Calculated properties

Cu3Sn in P63/mmc was studied in LDA, where its conventional cell volume equals 107.6 Å³ and its number of formula units Z equals 2.